Simulation summary

According to r2SCAN+rVV10, Heusler TaRu2Al has a cell volume of 231.6 Å³ and a number of atoms in the cell of 16.